First-principles data

Crystal, Symmetry, Case, Functional, Remark, DFT-r2SCAN energy of side-by-side H2 dissociation products [eV]
calcium ruthenium trioxide (CaRuO3), Pnma, (010) surface, DFT-r2SCAN, "on the CaO side of (010), next to Ca and O", -0.08
(001) orthorhombic distrontium germanide surface, -, -, DFT-r2SCAN, "on (001), next to Ge and Sr", -0.71